DFT results

Calculations on Fe₂OS₂Sr [Pmmn, No. 59] with DFT (r2SCAN) yield an AFM ordering temperature (T_N) of 83 K, a magnetic transition temperature (MFA) of 502 K and a Weiss constant θ of -329 K.